Compound; Functional; Remark; Seebeck coefficient at 300 K [μV/K]
Mg7Cu3 glass; r2SCAN; "a learned potential made the glass; not converged"; 3.6